Simulation summary

r2SCAN+rVV10 gives cesium silver tantalum telluride (Cs2AgTaTe4) (Fddd) a rigidity modulus of 5.1 GPa and an elastic modulus of 13.7 GPa.
r2SCAN+rVV10 gives BiSbSe3S (Cm) a rigidity modulus of 16 GPa and an elastic modulus of 40 GPa.
r2SCAN+rVV10 predicts that Sn3Bi2Sb6 (R-3m) has a rigidity modulus of 25.7 GPa, an elastic modulus of 63.5 GPa, a Poisson's ratio (μ) of 0.23, a crystallographic density Dx of 7.40 g cm⁻³, a hydrostatic bulk modulus of 38.8 GPa and an A^U of 1.8.
DFT-r2SCAN gives Mg11Ir2 intermetallic (I-43m) a rigidity modulus of 35.7 GPa, an elastic modulus of 89.9 GPa, a Poisson's ratio (μ) of 0.26, a crystallographic density Dx of 4.37 g cm⁻³, a hydrostatic bulk modulus of 62.6 GPa and an A^U of 0.09.
DFT-r2SCAN predicts that BaZn3Al2 intermetallic (P6/mmm) has a rigidity modulus of 33 GPa and an elastic modulus of 82 GPa.
DFT-r2SCAN gives ZnVAsO6 (P-31c) a rigidity modulus of 60.3 GPa, an elastic modulus of 161 GPa, a Poisson's ratio (μ) of 0.33, a crystallographic density Dx of 5.27 g cm⁻³, a hydrostatic bulk modulus of 151 GPa and an A^U of 0.97.
DFT-r2SCAN predicts that ordered W0.5Mo0.5Cr2 (F-43m) has a rigidity modulus of 68.4 GPa, an elastic modulus of 190 GPa, a Poisson's ratio (μ) of 0.39, a crystallographic density Dx of 10.5 g cm⁻³, a hydrostatic bulk modulus of 284 GPa and an A^U of 3.3.
DFT-r2SCAN gives Mn3Pd4Sn intermetallic (I4/mmm) a rigidity modulus of 53.9 GPa, an elastic modulus of 143 GPa, a Poisson's ratio (μ) of 0.33, a crystallographic density Dx of 9.46 g cm⁻³, a hydrostatic bulk modulus of 137 GPa and an A^U of 1.5.
DFT-r2SCAN predicts that SrZrSi2O7 (P21/c) has a rigidity modulus of 54.0 GPa, an elastic modulus of 139 GPa, a Poisson's ratio (μ) of 0.29, a crystallographic density Dx of 3.91 g cm⁻³, a hydrostatic bulk modulus of 106 GPa and an A^U of 0.79.
DFT-r2SCAN predicts that LiMoPd3 intermetallic (I4mm) has a rigidity modulus of 62 GPa and an elastic modulus of 158 GPa.
DFT-r2SCAN predicts that lanthanum niobium oxide (LaNb8O14) (Pbam) has a rigidity modulus of 106 GPa, an elastic modulus of 271 GPa, a Poisson's ratio (μ) of 0.28, a crystallographic density Dx of 6.51 g cm⁻³, a hydrostatic bulk modulus of 200 GPa and an A^U of 0.31.
DFT-r2SCAN predicts that Ba4Zn3Ga2 intermetallic (C2/m) has a rigidity modulus of 12.8 GPa, an elastic modulus of 32.7 GPa, a Poisson's ratio (μ) of 0.28, a crystallographic density Dx of 5.24 g cm⁻³, a hydrostatic bulk modulus of 24.4 GPa and an A^U of 1.2.
r2SCAN+U gives barium nickel cobalt fluoride (BaNiCo2F8) (P-1) a rigidity modulus of 25.0 GPa, an elastic modulus of 65.1 GPa, a Poisson's ratio (μ) of 0.30, a crystallographic density Dx of 4.56 g cm⁻³, a hydrostatic bulk modulus of 49.8 GPa and an A^U of 1.5.
r2SCAN+U gives ZnMnP2O7 (P21/c) a rigidity modulus of 51.8 GPa, an elastic modulus of 136 GPa, a Poisson's ratio (μ) of 0.32, a crystallographic density Dx of 3.90 g cm⁻³, a hydrostatic bulk modulus of 120 GPa and an A^U of 0.50.
DFT-r2SCAN gives AuCu3-type NdPt3 a rigidity modulus of 63.2 GPa, an elastic modulus of 169 GPa, a Poisson's ratio (μ) of 0.33, a crystallographic density Dx of 16.6 g cm⁻³, a hydrostatic bulk modulus of 170 GPa and an A^U of 0.29.
DFT-r2SCAN predicts that HfPtZn2 (Cmcm) has a rigidity modulus of 53.8 GPa, an elastic modulus of 143 GPa, a Poisson's ratio (μ) of 0.33, a crystallographic density Dx of 12.9 g cm⁻³, a hydrostatic bulk modulus of 140 GPa and an A^U of 1.5.
DFT-r2SCAN gives GdNi9In2 (P4/mbm) a rigidity modulus of 68.8 GPa, an elastic modulus of 180 GPa, a Poisson's ratio (μ) of 0.31, a crystallographic density Dx of 9.42 g cm⁻³, a hydrostatic bulk modulus of 155 GPa and an A^U of 0.12.
r2SCAN+U predicts that strontium manganese tantalum oxide (Sr3Mn2TaO9) (P-3m1) has a rigidity modulus of 109 GPa, an elastic modulus of 270 GPa, a Poisson's ratio (μ) of 0.24, a crystallographic density Dx of 6.45 g cm⁻³, a hydrostatic bulk modulus of 175 GPa and an A^U of 0.00.
DFT-r2SCAN predicts that titanium indium oxide (Ti3InO) (Cmcm) has a rigidity modulus of 65 GPa and an elastic modulus of 169 GPa.
r2SCAN+U predicts that LiCrHB2O6 (C2/c) has a rigidity modulus of 93 GPa and an elastic modulus of 234 GPa.
DFT-r2SCAN gives strontium tin nitride (Sr4SnN4) (P-1) a rigidity modulus of 34 GPa and an elastic modulus of 88 GPa.
DFT-r2SCAN predicts that Y6InSe3S2 (C2/m) has a rigidity modulus of 42.5 GPa, an elastic modulus of 108 GPa, a Poisson's ratio (μ) of 0.27, a crystallographic density Dx of 5.46 g cm⁻³, a hydrostatic bulk modulus of 76.7 GPa and an A^U of 1.6.
r2SCAN+U+rVV10 predicts that manganese iron chloride (MnFe2Cl8) (C2/m) has a rigidity modulus of 6 GPa and an elastic modulus of 16 GPa.
r2SCAN+U predicts that Na-ordered P2-NaCo2O4 (Pmmn) has a rigidity modulus of 50.9 GPa, an elastic modulus of 130 GPa, a Poisson's ratio (μ) of 0.28, a crystallographic density Dx of 4.52 g cm⁻³, a hydrostatic bulk modulus of 87.5 GPa and an A^U of 5.0.
DFT-r2SCAN gives LaRh2IrAl4 intermetallic (R-3m) a rigidity modulus of 69.6 GPa, an elastic modulus of 175 GPa, a Poisson's ratio (μ) of 0.25, a crystallographic density Dx of 7.64 g cm⁻³, a hydrostatic bulk modulus of 115 GPa and an A^U of 0.56.
DFT-r2SCAN predicts that NiRh3Ga2 intermetallic (P-3m1) has a rigidity modulus of 94.3 GPa, an elastic modulus of 247 GPa, a Poisson's ratio (μ) of 0.31, a crystallographic density Dx of 10.7 g cm⁻³, a hydrostatic bulk modulus of 218 GPa and an A^U of 0.44.
DFT-r2SCAN predicts that Ba2MgIn6 intermetallic (P-3m1) has a rigidity modulus of 20.2 GPa, an elastic modulus of 51.5 GPa, a Poisson's ratio (μ) of 0.27, a crystallographic density Dx of 6.12 g cm⁻³, a hydrostatic bulk modulus of 37.8 GPa and an A^U of 0.19.
DFT-r2SCAN gives manganese cobalt germanide (MnCoGe) (Ima2) a rigidity modulus of 69 GPa and an elastic modulus of 179 GPa.
DFT-r2SCAN gives cobalt gallium germanide (CoGaGe) (F-43m) a rigidity modulus of 44 GPa and an elastic modulus of 120 GPa.
r2SCAN+rVV10 predicts that OsSbSe (P2_1/c) has a rigidity modulus of 100 GPa and an elastic modulus of 246 GPa.
DFT-r2SCAN gives barium copper molybdenum oxide (Ba2CuMoO6) (C2/m) a rigidity modulus of 46.8 GPa, an elastic modulus of 123 GPa, a Poisson's ratio (μ) of 0.31, a crystallographic density Dx of 6.39 g cm⁻³, a hydrostatic bulk modulus of 109 GPa and an A^U of 0.74.
DFT-r2SCAN predicts that cobalt nickel tin sulfide (CoNi2Sn2S2) (C2/m) has a rigidity modulus of 50 GPa and an elastic modulus of 125 GPa.